OFR2 gives a (10-11) slab of BaSi2 (barium silicide) (P6/mmm, #191) (14.5 Å thick film) an average DOS within approximately ±0.2 eV of the Fermi level of 0.407 states/eV per atom.
r²SCAN gives Sc3HfIr2 (Pmc2_1, #26) an enthalpy of formation of -0.81 eV atom⁻¹.
r2SCAN+U predicts that NiMn(PO4)2 (P21/m) has an energy above hull (E_hull) of 48 meV atom⁻¹ and a mass per unit volume of 3.95 g/cm^3.
rSCAN predicts that ZrVSb (I4/mmm) has an average DOS within approximately ±0.2 eV of the Fermi level of 0.577 states/eV per atom.
r2SCAN+rVV10 gives Hg3SeS2 (Cmc2_1, #36) a total solar absorptance of an opaque surface of 73 %, a T_lum (film thickness 10 nm) of 61 %, a width of the hyperbolic region of 0.00 eV and an average interband ε₂ between 800 and 2500 nm of 3.3.
r2SCAN+U gives K2Cu3CoF12 (P-1, #2) an EFG tensor eigenvalue V_zz for K of -2.18 ×10²¹ V/m², a η_Q(K) of 0.91, a magnitude of the K quadrupole coupling constant of 3.18 MHz, a highest nuclear quadrupole resonance frequency of potassium of 1.80 MHz, an EFG tensor eigenvalue V_zz for Co of 10.7 ×10²¹ V/m² and a η_Q(Co) of 0.26.
r²SCAN gives CaY2GaO (P4/mmm, #123) an elastic modulus c11 of 172 GPa, an elastic modulus c12 of 45.4 GPa, an elastic modulus c13 of 36.3 GPa, an elastic modulus c33 of 147 GPa, an elastic modulus c44 of 55.2 GPa and an elastic modulus c66 of 55.3 GPa.
GGA-PBEsol predicts that K2PdS2 (Cmc2_1, #36) has an ε(0) of 9.4.